formula; space group; method; result
Mg5Y intermetallic; Cmmm, No. 65; revTPSS; unit-cell volume (12 atoms) 290.8 Å³
CdGa2S2Se2; C2, No. 5; SevenNet-l3i5 (machine-learned potential); unit-cell volume (Z = 2) 355.2 Å³